Simulation summary

| Formula | Space group | Functional | Result |
|---|---|---|---|
| Ac1 O6 Ra2 Ta1 | C2/m | r2SCANh | unit-cell volume (Z = 2) 345.2 Å³; volume per atom 17.26 Å³ |
| Hg4 S1 Se3 | P-43m | PBEsol | unit-cell volume 224.9 Å³; number of formula units Z 1 |